DFT results

[DFT (r2SCAN)] glassy Si40N40O20, Pt at the Si position, E_F = E_VBM, μ_Pt = E(fcc Pt), μ_Si = E(elemental Si), energies per atom, average over sites (remark: the same calculation in HSE06 failed its lab check in oxides; a learned potential made the glass): defect formation energy E_f in the +1 charge state = 7.42 eV, defect formation energy E_f in the 0 charge state = 7.50 eV, defect formation energy E_f in the -1 charge state = 8.63 eV, defect formation energy E_f in the -2 charge state = 10.63 eV
[DFT (r2SCAN)] amorphous SnO2, Mo on Sn's site, mean over sites, Fermi level at the valence band's top, against bcc Mo and grey Sn (remark: the same calculation in HSE06 failed its lab check; a learned potential made the glass): defect formation energy E_f in the +2 charge state = -3.98 eV, defect formation energy E_f in the +1 charge state = -2.45 eV, defect formation energy E_f in the 0 charge state = -0.16 eV
[hybrid DFT (HSE06)] amorphous Y2O3, interstitial F, mean over sites, Fermi level at the valence band's top, against F2 molecules (remark: this method failed its lab check; a learned potential made the glass): defect formation energy E_f in the -1 charge state = -1.03 eV
[DFT (r2SCAN)] glassy Si33.33O66.67, N at the O position, average over sites, Fermi level at the valence band maximum, referenced to the N2 and O2 molecules (remark: the same calculation in HSE06 failed its lab check; a learned potential made the glass): defect formation energy E_f in the +1 charge state = 4.95 eV, defect formation energy E_f in the 0 charge state = 5.29 eV, defect formation energy E_f in the -1 charge state = 8.27 eV